formula	space group	functional	result
TiGeO4	I-4m2	MACE-MPA-0 (machine-learned potential)	cell volume 136.9 Å³; number of formula units Z 2
HgZnSb	P4/nmm	DFT-PBE	unit cell volume (Z = 2) 160.1 Å³
LiSrIn4	Cmcm	DFT (r2SCAN)	unit cell volume 612.5 Å³; number of formula units Z 4
Ni4PdAl3	P4/mmm	DFT-PBEsol	unit cell volume (8 atoms) 95.15 Å³